Calculated properties

compound & symmetry & case & method & energy of adsorption of CO at a metal or metalloid ion site [eV] \\
\hline
U2O3 & P-3m1 & (0001) surface, on: cation & r²SCAN+U & -0.59 \\